Formula  Method  Minimum distance across the interface d_min [Å]
cubic germanium(111) with a pyrochlore bismuth ruthenate (111) overlayer  r2SCAN+rVV10  1.82